DFT results

r²SCAN run on monoclinic Ba4La2RuSbO12 (space group C2/m, No. 12) finished: Curie Weiss temperature = -103 K
r²SCAN run on monoclinic Ti4TaFe (space group C2/m, No. 12) finished: Curie Weiss temperature = 40 K
r²SCAN+U run on tetragonal MnTi2O4 (space group I41/a, No. 88) finished: Curie Weiss temperature = -77 K
r²SCAN+U+rVV10 run on Na3Tl3MnBr8 (space group R-3m) finished: Curie Weiss temperature = -2.5 K
r²SCAN+U+rVV10 run on monoclinic Cs4CoCl6 (space group Cc, No. 9) finished: Curie Weiss temperature = -3.0 K
r²SCAN run on tetragonal Ca2PtN2 (space group I4/mmm, No. 139) finished: Curie Weiss temperature = -551 K
r²SCAN+U+rVV10 run on triclinic C6H12MnO14P2 (space group P-1, No. 2) finished: Curie Weiss temperature = -2.2 K
r²SCAN+rVV10 run on cubic MnAl2Te4 (space group Fd-3m, No. 227) finished: Curie Weiss temperature = -142 K
r²SCAN+U run on monoclinic Li3NiCoMnO6 (space group C2, No. 5) finished: Curie Weiss temperature = -25 K
r²SCAN+U run on trigonal SrCrAsO6 (space group P312, No. 149) finished: Curie Weiss temperature = -0.088 K
r²SCAN run on tetragonal CuInTeO6 (space group P42nm, No. 102) finished: Curie Weiss temperature = -49 K
r²SCAN+U run on Rb2Cu2Si8O19 (space group P21/m) finished: Curie Weiss temperature = -40 K
r²SCAN+rVV10 run on monoclinic C14H12MnN2O6 (space group P21/c, No. 14) finished: Curie Weiss temperature = -29 K
r²SCAN run on tetragonal Ti2RhGa (space group P4/mmm, No. 123) finished: Curie Weiss temperature = 237 K